Simulation summary

* TaMoSi2C4 [No. 156], Ga substitutional on Mo (Ga_Mo), 1 in 4: r2SCAN+SOC substitution energy 0.37 eV
* Fr2RuCl6 [Fm-3m]: r2SCAN+rVV10 volume 30.2 Å³ per atom
* C3H5LiO2 [No. 14]: r2SCAN+rVV10 (remark: without LO-TO splitting) highest zone-center phonon 3113 cm⁻¹
* LaRh3P(100) slab [No. 107]: r²SCAN work function 3.84 eV
* CaMn2As2 [No. 11]: MS0 (remark: doubtful: it includes the strain energy of another functional's geometry) formation energy -0.49 eV per atom
* LiYbAlF6 [P-31c], electrons: HSE06 with spin–orbit coupling highest power factor over relaxation time (with a coefficient of at least 100 microvolt per K, 600 K) 9.1 ×10¹⁰ W/(m K² s)
* InGa2P2Sb [Cm]: PBEsol volume 24.6 Å³ per atom
* La3Si6N11 [No. 100]: r²SCAN (remark: signs depend on the cell's orientation) second-harmonic coefficient (d31) 3.91 pm/V, second-harmonic coefficient (d33) -1.63 pm/V
* CaMgS2 [No. 166], hole carriers: HSE06 with spin–orbit coupling Seebeck coefficient at 600 K (doping 1e+18 per cm³) 617 μV/K, Seebeck coefficient at 600 K (doping 1e+19 per cm³) 421 μV/K, Seebeck coefficient at 600 K (doping 1e+20 per cm³) 244 μV/K, Seebeck coefficient at 600 K (doping 1e+21 per cm³) 114 μV/K
* CaCu2O3 [Cmmm]: r2SCAN and HSE06 highest polar longitudinal frequency 713 cm-1
* Rh3SBr7 [No. 156]: r2SCAN+rVV10 volume 24.1 Å³ per atom
* NbGaGe [No. 43], slab: large: r²SCAN adsorption energy of H by r2SCAN -0.49 eV, adsorption energy of N by r2SCAN -1.24 eV, adsorption energy of H less that of N by r2SCAN 0.75 eV
* Ag2SiAs2 [No. 122]: r2SCAN with spin–orbit coupling valence spin splitting 0.00 meV, valence spin splitting coefficient α 0.20 eV Å, conduction spin splitting 1 meV
* Ti3Ru2Pd [No. 123]: r²SCAN plasma frequency 4.05 eV, rms Fermi velocity 3.25 ×10⁵ m/s, resistivity times mean free path 10.7 ×10⁻¹⁶ Ω m², lowest plasma frequency 3.98 eV, highest plasma frequency 4.18 eV, resistivity times mean free path along best axis 9.74 ×10⁻¹⁶ Ω m²
* La2Pd4Pt2Ge [No. 139]: r²SCAN mean interband ε2 from 800 to 2500 nm 40
* Rb2PtP2 [Cmcm]: SCAN (remark: doubtful: it includes the strain energy of another functional's geometry) formation energy -0.66 eV per atom